DFT results

Compound, Symmetry, Method, Bulk modulus K [GPa]
MgSb, Pbca, r2SCAN+rVV10, 46
Ta₂Cr₃B₄, P2₁/c, r2SCAN meta-GGA, 308